DFT results

r2SCAN meta-GGA run on Nb₃ZnC₂ in P6₃/mmc finished: hull distance = 74 meV/atom, cohesion energy = 6.52 eV/atom, total density of states (TDOS) at EF = 0.37 per eV per atom, bare Sommerfeld coefficient = 5.22 mJ/(mol K²), ρ_calc = 7.56 g/cm³
DFT (PBEsol) run on In4PAsBi2 in P-42m finished: lowest q = 0 optical phonon frequency ν_opt (minus sign if imaginary) = 31.18 cm⁻¹, linear CTE α_avg (300 K) = 2.891 ×10⁻⁶ K⁻¹, Grüneisen γ(300 K) = 0.319, constant-pressure heat capacity (Cp) at room temperature = 191.76 J/(mol K), standard entropy at 298.15 K = 354.40 J/(mol K)
a learned potential, harmonic, on a structure that the potential relaxed and DFT didn't run on Ta2MoTcNi2B4 in Pmm2 finished: ω_upper/ω_lower of the lowest phonon gap (MLIP, 1 if none) = 1.42, zero-point vibrational energy (ZPVE) from a machine-learning interatomic potential = 64.1 meV/atom, MLIP vibrational entropy S_vib at 298 K = 193 J/(mol K)
r2SCAN meta-GGA run on LiZnP in F-43m finished: molar heat capacity at constant volume at 50 K = 11.4 J/(mol K), molar heat capacity at constant volume at 100 K = 31.5 J/(mol K), molar heat capacity at constant volume at 200 K = 55.8 J/(mol K), molar heat capacity at constant volume at 298 K = 64.8 J/(mol K), molar heat capacity at constant volume at 600 K = 72.0 J/(mol K), molar heat capacity at constant volume at 1000 K = 73.8 J/(mol K)
r2SCAN+rVV10 run on a-In–Zn–Al–O (23.7 at.% In, 11.9 at.% Zn, 6.8 at.% Al and 57.6 at.% O) (remark: a learned potential made the glass) finished: vibrational entropy at room temperature = 2.59 k_B per atom, ZPVE = 64.0 meV/atom
r2SCAN+rVV10, harmonic, at constant volume run on CdGa₂SnP₄ in I-4 finished: harmonic heat capacity CV at 298 K (r2SCAN) = 176.8 J/(mol K)
r2SCAN meta-GGA run on V₆SiSb in Pm-3 finished: hull distance = 25 meV/atom, cohesion energy = 4.77 eV/atom, total density of states (TDOS) at EF = 1.06 per eV per atom, bare Sommerfeld coefficient = 20.00 mJ/(mol K²), ρ_calc = 6.84 g/cm³, heat of formation with spin-orbit effects included = -0.368 eV/atom
r2SCAN meta-GGA run on Hf3VIr12 in P4/mmm finished: hull distance = 1 meV/atom, cohesion energy = 7.60 eV/atom, total density of states (TDOS) at EF = 0.57 per eV per atom, bare Sommerfeld coefficient = 21.6 mJ/(mol K²), ρ_calc = 20.09 g/cm³, heat of formation with spin-orbit effects included = -0.768 eV/atom
r2SCAN+rVV10 run on Ni₅IrTe₁₂ in C2/m finished: hull distance = 11 meV/atom, cohesion energy = 3.70 eV/atom, total density of states (TDOS) at EF = 0.46 per eV per atom, bare Sommerfeld coefficient = 19.8 mJ/(mol K²), ρ_calc = 7.81 g/cm³, heat of formation with spin-orbit effects included = -0.249 eV/atom
PET-OMAD-S (machine-learned potential) run on W₂IrRh in P4/mmm finished: lowest q = 0 optical phonon frequency ν_opt (minus sign if imaginary) = 111.3 cm⁻¹, linear CTE α_avg (300 K) = 5.503 ×10⁻⁶ K⁻¹, basal-plane linear expansion coefficient α⊥ at room temperature = 5.011 ×10⁻⁶ K⁻¹, linear thermal expansion coefficient parallel to the c axis at room temperature = 6.488 ×10⁻⁶ K⁻¹, Grüneisen γ(300 K) = 1.828, constant-pressure heat capacity (Cp) at room temperature = 96.48 J/(mol K)
DFT (PBEsol) run on Fe3TiSi2 in P-3m1 (remark: doubtful: differences from other cells or methods may come from unequal k-meshes, smearings or other settings) finished: standard entropy at 298.15 K = 113.88 J/(mol K)
r2SCAN meta-GGA run on NpPu₂N₃ in Immm finished: hull distance = 6 meV/atom, cohesion energy = 5.78 eV/atom, total density of states (TDOS) at EF = 0.71 per eV per atom, bare Sommerfeld coefficient = 10.02 mJ/(mol K²), ρ_calc = 13.97 g/cm³, heat of formation with spin-orbit effects included = -1.568 eV/atom
PBEsol+DMFT run on MgPtNiZn in I-4m2 finished: Sommerfeld constant = 3.140 mJ/(mol K²)
r2SCAN meta-GGA run on VB (vanadium monoboride) in Pnma finished: hull distance = 9 meV/atom, cohesion energy = 6.34 eV/atom, total density of states (TDOS) at EF = 0.24 per eV per atom, bare Sommerfeld coefficient = 1.12 mJ/(mol K²), ρ_calc = 5.70 g/cm³ [measured: VB (Cmcm): density = 5.6 g/cm³]
a learned potential, quasi-harmonic to first order, at constant pressure, without any electrons' part, on a structure that the potential relaxed and DFT didn't run on ScTi₄S₈ in R-3m finished: constant-pressure heat capacity at room temperature from a machine-learning potential = 291 J/(mol K)
r2SCAN meta-GGA run on Ni₆Pt₁₂Cu in R-3 finished: hull distance = 44 meV/atom, cohesion energy = 5.35 eV/atom, total density of states (TDOS) at EF = 1.04 per eV per atom, bare Sommerfeld coefficient = 46.4 mJ/(mol K²), ρ_calc = 17.38 g/cm³, heat of formation with spin-orbit effects included = -0.079 eV/atom
PBEsol+DMFT run on Ti₄GaSiC₂ in P-6m2 finished: Sommerfeld constant = 6.872 mJ/(mol K²)
PBEsol+DMFT run on V5Ru4Ir in P4/mmm finished: Sommerfeld constant = 43.16 mJ/(mol K²)
r2SCAN meta-GGA run on ScMoMn in Imma finished: hull distance = 51 meV/atom, cohesion energy = 4.31 eV/atom, total density of states (TDOS) at EF = 0.71 per eV per atom, bare Sommerfeld coefficient = 5.04 mJ/(mol K²), ρ_calc = 6.40 g/cm³
r2SCAN+U run on ZnMnAsO6 in P-31c finished: molar heat capacity at constant volume at 50 K = 19.8 J/(mol K), molar heat capacity at constant volume at 100 K = 58.5 J/(mol K), molar heat capacity at constant volume at 200 K = 125.1 J/(mol K), molar heat capacity at constant volume at 298 K = 164.7 J/(mol K), molar heat capacity at constant volume at 600 K = 206.1 J/(mol K), molar heat capacity at constant volume at 1000 K = 217.8 J/(mol K)
r2SCAN meta-GGA run on ScFe4Ge2 in P42/mnm finished: hull distance = 74 meV/atom, cohesion energy = 4.58 eV/atom, total density of states (TDOS) at EF = 0.62 per eV per atom, bare Sommerfeld coefficient = 10.29 mJ/(mol K²), ρ_calc = 6.91 g/cm³
r2SCAN meta-GGA run on Ce₂Ni₂Zn in Immm finished: hull distance = 71 meV/atom, cohesion energy = 4.06 eV/atom, total density of states (TDOS) at EF = 1.27 per eV per atom, bare Sommerfeld coefficient = 14.90 mJ/(mol K²), ρ_calc = 8.24 g/cm³
r2SCAN meta-GGA run on ScZrRhZn in F-43m finished: hull distance = 91 meV/atom, cohesion energy = 4.76 eV/atom, total density of states (TDOS) at EF = 0.64 per eV per atom, bare Sommerfeld coefficient = 6.00 mJ/(mol K²), ρ_calc = 7.10 g/cm³
PBEsol+DMFT run on PtNiSi in F-43m finished: Sommerfeld constant = 4.527 mJ/(mol K²)